| compound | symmetry | case | method | remark | result | experiment |
|---|---|---|---|---|---|---|
| tetragonal Co3Pt2Ni3 | #115 | Pt_Co× defect (next to 2 Co, 6 Ni and 4 Pt), 32-atom host supercell | DFT (r2SCAN) | - | average outward breathing displacement of the defect's nearest neighbours 0.046 Å; maximum atomic displacement in the host lattice 0.070 Å | - |
| monoclinic Li2Ni3(P2O7)2 | #14 | - | r²SCAN+U shifted to the HSE06 gap | - | photon energy at which the direct absorption coefficient reaches 1 μm⁻¹ 5.62 eV; theoretical offset of the absorption onset above the band gap 0.05 eV; photon energy at which the direct absorption coefficient reaches 10 μm⁻¹ 6.47 eV; coefficient of direct absorption for 589 nm light 0.00 per μm; maximum theoretical PV efficiency for a 0.5-micrometer-thick absorber (direct absorption only) 0.0 % | - |
| double perovskite Sr2FeIrO6 | #12 | - | hybrid DFT (HSE06) | - | theoretical bandgap Eg for a single spin orientation 4.02 eV | - |
| hexagonal InGaS3 | #169 | -1.5% uniaxial deformation along [0001] | DFT-PBEsol | - | directional harmonic mean hole mass ⟨1/mh*⟩⁻¹ 1.665 m_0; energy relative to the unstrained structure 0.941 meV/atom; uniaxial stress (+ tensile, − compressive) -0.756 GPa | - |
| Ba6Au3Ga | P21/m | - | DFT (r2SCAN) | - | distance between the nearest barium and gold atoms 3.24 Å; distance between the nearest barium and gallium atoms 3.52 Å | - |
| Cu3AsS4 | Pmn21 | S vacancy, site 4b at 0.25 0.66 0.37, in the growth that favours it most | r²SCAN with HSE06 band edges | further charges may be stable | formation energy (EF = Eg/2) 0.98 eV | - |
| Hf2Ni3CuIn2 | P3m1 | - | DFT (r2SCAN) | - | ρλ product along the least favorable axis 40.5 ×10⁻¹⁶ Ω m² | - |
| tetragonal Fe3Ni12Zn | #123 | - | DFT (r2SCAN) | - | shear elastic modulus 102 GPa; Young's modulus 263 GPa | - |
| Eu2YbTaO6 | C2/m | - | DFT (r2SCAN) | - | europium 5d density of states at the Fermi energy per eV per europium atom 0.051; europium 4f density of states at the Fermi energy per eV per europium atom 4.03; ytterbium 5d density of states at the Fermi energy per eV per ytterbium atom 0.019; ytterbium 4f density of states at the Fermi energy per eV per ytterbium atom 3.18; tantalum 5d density of states at the Fermi energy per eV per tantalum atom 0.058; oxygen 2p density of states at the Fermi energy per eV per oxygen atom 0.038 | - |
| cubic RhNiIn2 | #225 | - | hybrid DFT (HSE06) | doubtful: it includes the strain energy of another functional's geometry | formation energy per atom -0.39 eV atom⁻¹ | - |
| monoclinic FeZrCl6 | #15 | - | r²SCAN+U+rVV10 | - | a-axis hole effective mass 8.6 m_0 | - |
| tetragonal SrLa2In9 | #123 | - | DFT (r2SCAN) | - | elastic modulus c11 79.6 GPa; elastic modulus c12 34.3 GPa; elastic modulus c13 31.7 GPa; elastic modulus c33 79.1 GPa; elastic modulus c44 30.7 GPa; elastic modulus c66 32.0 GPa | - |
| rhombohedral InP3 | #166 | - | DFT (r2SCAN) | - | plasma energy ħω_p 1.7 eV; r.m.s. band velocity at the Fermi level 0.47 ×10⁶ m/s; electronic density of states N(EF) for both spin directions 0.10 per eV per atom; total e–ph coupling constant 0.17; transport e-ph coupling strength (λtr) 0.24; phonon energy ħω where cumulative λtr(ω) reaches λtr/2 19 meV | - |
| orthorhombic GaTeI | #58 | - | DFT (r2SCAN) | - | crystal density 4.75 g/cm3; decomposition energy (negative if stable) -30 meV/atom; cohesive energy Ec 2.63 eV atom⁻¹ | GaTeI (phase not stated): density 4.75 g/cm³ |
| PdSe | P42/mbc | Se vacancy, site 8g at 0.4 0.9 0.25, in the growth that favours it most | r²SCAN with HSE06 band edges | further charges may be stable | formation energy (EF = Eg/2) 2.08 eV | - |
| monoclinic C5H9Br3O2 | #11 | - | r²SCAN+rVV10 shifted to the HSE06 gap | - | zero-frequency electronic refractive index 1.71; clamped-ion dielectric permittivity ε(∞) 2.94; n at 589 nm 1.74; long-wavelength refractive-index anisotropy 0.142; refractive-index anisotropy at 589 nm 0.155; Abbe value 41 | - |
| rhombohedral YRhF6 | #148 | - | DFT (r2SCAN) | - | rate of change of the band gap with pressure 21.1 meV/GPa; theoretical dE_g/d ln V -0.29 eV; theoretical aV (lowest direct gap) -0.84 eV; inverse volume compressibility 13.7 GPa | - |
| orthorhombic Li3P7 | #19 | - | hybrid DFT (HSE06) | - | theoretical energy band gap 2.53 eV | - |
| Ho3AlC | Pm-3m | electrons | hybrid DFT (HSE06) | - | peak τ-scaled power factor σS²/τ at 300 K 3.9 ×10¹⁰ W/(m K² s); peak τ-scaled power factor σS²/τ at 600 K 12 ×10¹⁰ W/(m K² s); peak τ-scaled power factor σS²/τ at 900 K 22 ×10¹⁰ W/(m K² s) | - |
| tetragonal FePt4Zn | #123 | under biaxial strain of -4.5% in the (001) plane | DFT (LDA) | - | total magnetic moment per atom 0.52 μ_B/atom | - |
| monoclinic NaSbP2S6 | #4 | - | DFT (r2SCAN) | - | elastic modulus c11 31.3 GPa; elastic modulus c12 12.4 GPa; elastic modulus c13 10.6 GPa; elastic modulus c22 22.4 GPa; elastic modulus c23 12.6 GPa; elastic modulus c33 25.9 GPa | - |
| tetragonal Heusler Rh2FeSn | - | - | vdW-DF3-opt2 | - | formation energy per atom -0.26 eV atom⁻¹ | - |
| cubic Lu6Zn23 | #225 | - | DFT (r2SCAN) | - | electron count per formula unit in the interstitial region 0.02 | - |
| monoclinic Ti4Sn (010) surface | #11 | - | DFT (r2SCAN) | - | surface energy 1.70 J/m² | - |